Computed values

1. layered FeHLiO5S: r2SCAN+U occupation n_3d per Fe atom 6.2, iron 3d band centre (filled states only, valence band top at zero) -3.18 eV, occupation n_1s per H atom 0.3, hydrogen 1s band centre (filled states only, valence band top at zero) -7.39 eV, occupation n_3p per S atom 1.2, sulfur 3p band centre (filled states only, valence band top at zero) -8.19 eV